DFT (r2SCAN) gives Ba₄LaO₁₂Pd₃ (C2/m) a resistivity times mean free path along worst axis of 161 ×10⁻¹⁶ Ω m² and a spin polarisation of current of -96 %.

DFT (r2SCAN) predicts that CrV₃W₄ (P4/mmm) has a resistivity times mean free path along worst axis of 11.5 ×10⁻¹⁶ Ω m².

DFT (r2SCAN) gives Ag₂Au₁₀Ca (Fmmm) a resistivity times mean free path along worst axis of 19.4 ×10⁻¹⁶ Ω m².

DFT (r2SCAN) gives As₂BaCrPd (I-4m2) a resistivity times mean free path along worst axis of 491 ×10⁻¹⁶ Ω m².

DFT (r2SCAN) gives AlMg₂Rh₂ (P4/mbm) a resistivity times mean free path along worst axis of 43.2 ×10⁻¹⁶ Ω m².

r2SCAN+rVV10 gives AsLa₆P₂Sb₃ (C2/m) a resistivity times mean free path along worst axis of 228 ×10⁻¹⁶ Ω m².

DFT (r2SCAN) gives Ga₃Rh₄Sc₂ (C2/m) a resistivity times mean free path along worst axis of 25.3 ×10⁻¹⁶ Ω m².

DFT (r2SCAN) gives Hf₂Pd₅Pt₅ (C2/m) a resistivity times mean free path along worst axis of 18.0 ×10⁻¹⁶ Ω m².

r2SCAN+U predicts that Ba₃LaO₁₂Ti₄ (P4/mmm) has a resistivity times mean free path along worst axis of 42.2 ×10⁻¹⁶ Ω m² and a spin polarisation of current of 99 %.

DFT (r2SCAN) gives Y3Mg2Ag (P4/mmm) a resistivity times mean free path along worst axis of 18.1 ×10⁻¹⁶ Ω m² and a spin polarisation of current of -7 %.

r2SCAN+rVV10 predicts that PtTe₂V (P2₁/c) has a resistivity times mean free path along worst axis of 147 ×10⁻¹⁶ Ω m².

DFT (r2SCAN) gives Ca2GaN (P21/m) a resistivity times mean free path along worst axis of 781 ×10⁻¹⁶ Ω m².

DFT (r2SCAN) predicts that As₃Ca₂GeIr₄ (P-4m2) has a resistivity times mean free path along worst axis of 72.2 ×10⁻¹⁶ Ω m².

DFT (r2SCAN) predicts that RhSnYb (P-62m) has a resistivity times mean free path along worst axis of 23.4 ×10⁻¹⁶ Ω m².

DFT (r2SCAN) predicts that Sc3Ir2Zn (Cmmm) has a resistivity times mean free path along worst axis of 19.1 ×10⁻¹⁶ Ω m².

DFT (r2SCAN) predicts that Hf₅Ru₆Zn (Immm) has a resistivity times mean free path along worst axis of 18.1 ×10⁻¹⁶ Ω m².

DFT (r2SCAN) predicts that Ca₄In₅Pt₂ (P2/m) has a resistivity times mean free path along worst axis of 21.2 ×10⁻¹⁶ Ω m².

DFT (r2SCAN) predicts that CPdRuY₂ (P4/mmm) has a resistivity times mean free path along worst axis of 16.6 ×10⁻¹⁶ Ω m².

DFT (r2SCAN) gives In₅La (Immm) a resistivity times mean free path along worst axis of 15.1 ×10⁻¹⁶ Ω m².

DFT (r2SCAN) predicts that AlLaPd₂ (P6₃/mmc) has a resistivity times mean free path along worst axis of 20.1 ×10⁻¹⁶ Ω m².

DFT (r2SCAN) predicts that EuS₆Y₃ (P2₁/m) has a resistivity times mean free path along worst axis of 196 ×10⁻¹⁶ Ω m² and a spin polarisation of current of -28 %.

DFT (r2SCAN) predicts that Ni2PdAl3 (P4/mmm) has a resistivity times mean free path along worst axis of 9.90 ×10⁻¹⁶ Ω m².

DFT (r2SCAN) gives CuGa₂Zr (P4/mmm) a resistivity times mean free path along worst axis of 17.0 ×10⁻¹⁶ Ω m².

r2SCAN+rVV10 gives SbZr (P6₃/mmc) a resistivity times mean free path along worst axis of 42.8 ×10⁻¹⁶ Ω m².

DFT (r2SCAN) predicts that CaLaMg (I4mm) has a resistivity times mean free path along worst axis of 53.4 ×10⁻¹⁶ Ω m².

DFT (r2SCAN) predicts that Cu₅Pt₂Rh (I4/mmm) has a resistivity times mean free path along worst axis of 8.17 ×10⁻¹⁶ Ω m².

DFT (r2SCAN) gives BaCa₅ (Cm) a resistivity times mean free path along worst axis of 103 ×10⁻¹⁶ Ω m² and a spin polarisation of current of -30 %.

DFT (r2SCAN) gives GaLi₃Zn (P2₁/m) a resistivity times mean free path along worst axis of 26.9 ×10⁻¹⁶ Ω m².

DFT (r2SCAN) gives Au₄Ba₂Ge₃In (P-4m2) a resistivity times mean free path along worst axis of 25.0 ×10⁻¹⁶ Ω m².

DFT (r2SCAN) predicts that Al₄Co₂GaZr (I4/mmm) has a resistivity times mean free path along worst axis of 48.8 ×10⁻¹⁶ Ω m² and a spin polarisation of current of 6 %.

DFT (r2SCAN) predicts that Hf4Zn2In5 (P2/m) has a resistivity times mean free path along worst axis of 64.6 ×10⁻¹⁶ Ω m².

DFT (r2SCAN) gives Ag₄Au₈Ca (I4/mmm) a resistivity times mean free path along worst axis of 16.6 ×10⁻¹⁶ Ω m².